Calculated properties

Within DFT-HSE06, SrB2S4 (P2_1/c, No. 14) is found to have an electronic permittivity of 4.68, a refractive index of 2.16, a birefringence of 0.129, a reflectance below the gap of 0.135 and an electronic polarisability of 17.5 Å³ per formula unit.
Within r²SCAN shifted to the HSE06 gap, NaAg3O2 (Ibam) is found to have a refractive index at long wavelengths of 2.37, an electronic permittivity of 5.61, a refractive index at 589 nm of 2.56, a birefringence at long wavelengths of 0.096, a birefringence at 589 nm of 0.168 and an onset of direct absorption at 1 per μm of 2.28 eV.
MnMoSi (P-62m, No. 189) was studied in DFT-r2SCAN, where its log moment slope with log volume equals 1.34 and its hydrostatic bulk modulus equals 184 GPa.
Within DFT-r2SCAN, Fe6Ga (R-3m) is found to have a largest atomic moment of 2.77 μB, a magnetisation of 2.13 T, a size of the spin polarisation at Fermi level of 22 % and a lead of parallel spins over the best other order of 67.6 meV per magnetic atom.
a hexagonal LaCu2(10-11)/orthorhombic AlInN2(010) [wurtzite (10-10)] stack was studied in r²SCAN+rVV10 with HSE06 band edges (remark: this method failed a lab check: a barrier's change between two metals on one substrate), where its electron barrier equals 0.621 eV and its hole barrier equals 1.89 eV.
Ir2Ni3Pt9Ag2 (I4/mmm) was studied in PET-OMat-S (machine-learned potential), where its bulk modulus equals 209 GPa.
UAcYO6 (P-31c, No. 163) was studied in DFT-HSE06, where its calculated band gap equals 4.02 eV.
Within DFT-r2SCAN, SrScO5As (C2/c, No. 15) is found to have an elastic constant (C44) of 23.3 GPa, an elastic constant (C55) of 59.5 GPa, an elastic constant (C66) of 37.7 GPa, an elastic constant (C15) of 28.4 GPa, an elastic constant (C25) of -0.4 GPa and an elastic constant (C35) of -21.6 GPa.
RhVH (P4/mmm, No. 123) was studied in DFT-r2SCAN, where its formation energy equals -0.33 eV/atom.
Within DFT-r2SCAN, L21 AlCrRu2 is found to have a states at the Fermi level per eV per atom of its element (Ru 4d) of 0.62, a states at the Fermi level per eV per atom of its element (Cr 3d) of 1.28 and a states at the Fermi level per eV per atom of its element (Al 3p) of 0.22.
ScSiSe3 (R-3, No. 148) (under biaxial strain of +4.5% in the (0001) plane) was studied in r²SCANh, where its calculated band gap equals 2.18 eV.
Within r²SCAN+rVV10, C11H8BrN3O (P-1, No. 2) is found to have an electrons per atom (filled shells, C 2p) of 2.6, a band centre from the valence band top (filled shells, C 2p) of -5.25 eV, an electrons per atom (filled shells, H 1s) of 0.6, a band centre from the valence band top (filled shells, H 1s) of -6.33 eV, an electrons per atom (filled shells, O 2p) of 4.6 and a band centre from the valence band top (filled shells, O 2p) of -3.41 eV.
Ta2GaC (R3m) was studied in DFT-HSE06, where its lowest optical phonon at the zone centre (negative if imaginary) equals 110.4 cm⁻¹.
Mn2PrSi2 (I4/mmm, No. 139) was studied in DFT-r2SCAN, where its formation energy equals -0.61 eV/atom.
Within DFT-HSE06, Bi2Ag2SeSF4 (Amm2, No. 38) (remark: doubtful: the cell and its end members may not have kept one structure) is found to have an energy of mixing from AgBiSF2 and AgBiSeF2 in the Cmcm structure of 0.777 meV/atom.
Within DFT-r2SCAN, Sc2AuZn3 (Pmm2) is found to have a formation energy of -0.53 eV/atom.